DFT results

According to Boltzmann equation in r2SCAN, orthorhombic ZrSnO4 in Pmmm (temperature: 300) has an average lattice thermal conductivity at 300 K from the Boltzmann transport equation with r2SCAN of 23.69 W/(m K), a minimum over directions of the r2SCAN lattice thermal conductivity (LTC) at 300 K of 19.8 W/(m K), a ratio of maximum to minimum directional lattice thermal conductivity at 300 K from the Boltzmann transport equation with the r2SCAN functional of 1.55, a mean fractional phonon linewidth at T = 300 K from r²SCAN Boltzmann transport calculations of 1.34 % and a Wigner coherence term as a fraction of the total lattice thermal conductivity at 300 K (r2SCAN, Boltzmann transport) of 2.04 %.
At the r2SCAN with HSE06 band edges level, a substitutional O impurity at the N site in orthorhombic Cs(NH3)NH2 in Pnma (site 4c at 0.49 0.25 0.74, in equilibrium with the phases into which the crystal would decompose) shows a formation energy for EF in the middle of the band gap of -0.03 eV.
According to r2SCAN meta-GGA, orthorhombic SnSi2 in Imma (at 1 GPa) has a cell volume per atom of 24.0 Å3/atom.
At the r2SCAN with HSE06 band edges level, MoPd on amorphous SiO2 (remark: a learned potential made the glass; doubtful) shows a hole injection barrier of 4.71 eV.
At the r2SCAN meta-GGA level, a tetragonal ordered Mg0.2Hg0.8S(118) slab in I-4m2 shows a surface energy σ of 0.36 J/m2.
According to HSE06 hybrid DFT, orthorhombic ordered AlP0.5Sb0.5 in Pmc21 (at 6 GPa) has a theoretical min. direct gap of 1.419 eV.
At the rigid-ion Morse (force field) level, tetragonal Sr4ZnO5 in I4/mmm shows a lowest zone-centre optic mode frequency (negative when imaginary) of -220.1 1/cm.
According to r2SCAN meta-GGA, monoclinic Co2Sb3Te in Pm has an average QTAIM atomic volume of Co of 13.2 Å^3, an average QTAIM atomic volume of Sb of 23.8 Å^3 and an average QTAIM atomic volume of Te of 25.6 Å^3.